Calculations on Ga<sub>3</sub>IrHf<sub>3</sub> (Cmcm, No. 63) with r2SCAN yield an Im ε<sub>inter</sub> at ħω = 0.5 eV of 75, an Im ε<sub>inter</sub> at ħω = 0.75 eV of 44, an Im ε<sub>inter</sub> at ħω = 1 eV of 34, an Im ε<sub>inter</sub> at ħω = 1.25 eV of 29, an Im ε<sub>inter</sub> at ħω = 1.5 eV of 23 and an Im ε<sub>inter</sub> at ħω = 2 eV of 18.

With r2SCAN+rVV10, we obtain for TlNiS (P21/c) an Im ε<sub>inter</sub> at ħω = 3 eV of 10 and an Im ε<sub>inter</sub> at ħω = 5 eV of 6.7.